First-principles data

Ba-Eu-Ca-Mg compound Ba<sub>2</sub>EuCaMg<sub>2</sub> (I4/mmm); HSE06 (remark: not the ground state); cell volume V (24 atoms): 1059 Å³
SnCdSeTe (P6<sub>3</sub>mc); BEEF-vdW; cell volume V: 293.9 Å³; number of atoms in the cell: 8
cubic perovskite CsSnCl<sub>3</sub>; r2SCAN+D4; cell volume V (5 atoms): 170.5 Å³
La-Co-In compound LaCoIn<sub>6</sub> (P4/mmm); HSE06; cell volume V (Z = 1): 192.9 Å³
In<sub>2</sub>BAlN<sub>4</sub> (I-4); SevenNet-l3i5 (machine-learned potential); cell volume V (16 atoms): 183.8 Å³
CsLiPbSe<sub>2</sub> (cesium lithium lead selenide) (C2/m); r2SCAN+rVV10; cell volume V: 673.2 Å³; number of atoms in the cell: 20
WC-type CrC (P-6m2); MACE-MPA-0 (machine-learned potential); cell volume V (Z = 1): 16.35 Å³
ScAlO<sub>3</sub> (scandium aluminum oxide) (Pmc2<sub>1</sub>); LDA; cell volume V: 97.78 Å³; number of atoms in the cell: 10
ZnIn2Te4 (I-4); LAK; cell volume V (14 atoms): 511.1 Å³; volume per atom: 36.51 Å³
SiGeN<sub>2</sub>O (P2<sub>1</sub>); LDA; cell volume V: 126.1 Å³; number of formula units Z: 2
Ti3NbMoAl (I4/mmm); PET-MAD-S 1.6 (machine-learned potential); cell volume V: 397.9 Å³; number of formula units Z: 4
C<sub>14</sub>H<sub>9</sub>Cl<sub>3</sub>N<sub>2</sub> (P-1); r2SCAN+rVV10; cell volume V: 619.9 Å³; number of formula units Z: 2